Calculated properties

SnCuNiZr [F-43m, cubic] by DFT (r2SCAN) → unit-cell volume 253.3 Å³, number of formula units Z 4